Calculated properties

W2TaB2 [P4/mbm] by DFT-r2SCAN => 300 K lattice-scattering resistivity in the basal plane 26.11 micro-ohm cm, ρph(300 K) along c 43.34 micro-ohm cm, electron-phonon coupling constant λ 0.769, mean free path le of conduction electrons at room temperature 3.951 nm
Ruddlesden–Popper LiLaTiO4 by DFT-r2SCAN (remark: without LO-TO splitting) => top zone-centre optical mode 857 cm^-1
TlHg2InF8 [P-1] by r2SCAN shifted to the HSE06 gap => direct absorption onset at α = 1 μm⁻¹ 3.45 eV, theoretical offset of the absorption onset above the band gap 0.64 eV, direct absorption onset at α = 10 μm⁻¹ 3.58 eV, direct optical absorption coefficient α at λ = 589 nm 0.00 per μm, photovoltaic efficiency limit of a 0.5 μm film from direct optical transitions 1.2 %
Fe5Ga3 [Cmmm] by DFT-r2SCAN => Wulff shape elongation 1.06, flatness of the Wulff polyhedron 1.018, surface area fraction of the dominant form on the equilibrium crystal shape 61 %, surface energy weighted by Wulff facet area fractions 1.59 J/m2, formation energy ΔEf for a 5 nm crystallite 0.070 eV atom⁻¹, sphericity of the Wulff shape 0.93
α-SnO [P4/nmm], at 300 K by r2SCAN+rVV10 => median group velocity of heat-carrying phonons along the direction of lowest thermal conductivity 1.4 km s⁻¹
SnS on PbBi2Te4 by r2SCAN+rVV10 => adhesion energy 17.8 meV/Å², vertical distance between the layers 3.38 angstrom
Ti2CuZn [Cmmm] by r2SCAN+rVV10 => DOS near EF (about ±0.4 eV) 0.725 states/eV per atom, electron spin polarization in an energy window around EF -4.85 %, largest local magnetic moment (spin contribution) 0.662 Bohr magnetons
C17H17NO4Zn [C2] by r2SCAN+rVV10 => 44 component of the elastic stiffness tensor in Voigt notation 6.6 GPa, 55 component of the elastic stiffness tensor in Voigt notation 2.2 GPa, 66 component of the elastic stiffness tensor in Voigt notation 7.8 GPa, 15 component of the elastic stiffness tensor in Voigt notation -0.6 GPa, 25 component of the elastic stiffness tensor in Voigt notation 0.4 GPa, 35 component of the elastic stiffness tensor in Voigt notation 0.6 GPa
BeCdZn2Te4 [R3m] by revM06 => theoretical lowest direct bandgap 3.556 eV
ScTiNi14 [P4/mmm] by DFT-r2SCAN => NN Ni–Ni separation 2.44 angstrom, Sc–Ni nearest-neighbor distance 2.51 angstrom, Ti–Ni nearest-neighbor distance 2.51 angstrom
EuRh2GeSi [I4mm] by DFT-r2SCAN => saturation magnetic polarisation Js 0.92 T, degree of spin polarisation at the Fermi energy 44 %
ZnAl2O4 spinel [Fd-3m], Mn on Zn's site by DFT-HSE06 => 300 K emission peak width (FWHM) for capture of a CBM electron by the +1 charge state 0.86 eV
kesterite CZTSe [I-4], Zn vacancy defect (Vac_Zn) by r2SCAN with HSE06 band edges (remark: further charges may be stable) => ε(-1/0) − Ev 0.03 eV, Ec − ε(-1/0) 0.75 eV, ε(-2/-1) − Ev 0.11 eV, Ec − ε(-2/-1) 0.67 eV
yttrium tetraboride [P4/mbm], (110)-oriented surface, terminated by Y2B2 over B by DFT-r2SCAN => WF 2.87 eV [observed: YB4 (phase not stated): work function 3.45 eV (1890 K, effective work function, approximate, thermionic emission)]
Ca2Co5Si4 [Fmmm] by DFT-r2SCAN => orbital-resolved DOS at EF for Ca 3d (eV⁻¹ per Ca atom) 0.23, orbital-resolved DOS at EF for Co 3d (eV⁻¹ per Co atom) 0.34, orbital-resolved DOS at EF for Si 3p (eV⁻¹ per Si atom) 0.20
Fe5Pt4Ni [P4/mmm], +1.5% strain applied along the [001] axis by DFT-PBEsol => volume per atom 13.0 Å³ per atom
TiTaPt2 [Cmmm] by DFT-r2SCAN => modulus of rigidity (G) 114 GPa, Young's modulus 294 GPa, Poisson coefficient 0.29, density 16.3 g/cm³, K 236 GPa, universal anisotropic index 0.99
CuGaTeSe [Cc] by r2SCAN and r2SCAN+rVV10 => static dielectric constant ε0 12.8
Rb2HgAcF8 [P-1] by DFT-r2SCAN => rubidium 4p occupation number per atom 6.0, occupied Rb 4p band center relative to the valence band maximum -7.07 eV, mercury 5d occupation number per atom 9.5, occupied Hg 5d band center relative to the valence band maximum -4.81 eV, actinium 6d occupation number per atom 0.8, occupied Ac 6d band center relative to the valence band maximum -2.01 eV
ZnTaO3F [P-1], negative charge carriers (e⁻) by r2SCAN + spin-orbit coupling => peak τ-scaled power factor σS²/τ at room temperature 9.8 ×10¹⁰ W/(m K² s), peak τ-scaled power factor σS²/τ at 600 K 19 ×10¹⁰ W/(m K² s), peak τ-scaled power factor σS²/τ at 900 K 27 ×10¹⁰ W/(m K² s)
Ba2Cu2Cd2S5 [C2/m], +2% strain applied along the [001] axis by DFT-r2SCAN (remark: without LO-TO splitting) => top zone-centre optical mode 295 cm^-1
Pd13Sn2 [P-1], (001)-oriented surface, slab thickness = 15.4 Å by HSEsol => DOS near EF (about ±0.2 eV) 0.536 states/eV per atom
Sc6Pd4CuAg [I4/mmm] by DFT-PBEsol => volume per atom 17.6 Å³ per atom
V6CrFe [Cmmm], at 5 gigapascals by r2SCAN-L => DOS near EF (about ±0.2 eV) 1.149 states/eV per atom